According to PBEsol, Y<sub>3</sub>Pd<sub>2</sub> (space group R-3, #148) has a ρ of 6.74 g/cm^3 and a D(E<sub>F</sub>) of 1.07 per eV per atom.
According to r2SCAN+rVV10, Th<sub>2</sub>ICl<sub>7</sub> (space group C2, #5) has a ρ of 4.51 g/cm^3, an E<sub>compound</sub> − E<sub>competing</sub> phases of 49 meV/atom and an atomisation energy per atom of 4.72 eV/atom.
At the r2SCAN level, LaY3 (space group Pm-3m) shows a ρ of 4.89 g/cm^3, an E<sub>compound</sub> − E<sub>competing</sub> phases of 75 meV/atom, an atomisation energy per atom of 4.00 eV/atom and a D(E<sub>F</sub>) of 1.37 per eV per atom.
According to r2SCAN, TaIn<sub>3</sub> (space group I4/mmm, #139) has a ρ of 10.55 g/cm^3, an atomisation energy per atom of 3.62 eV/atom and a D(E<sub>F</sub>) of 0.212 per eV per atom.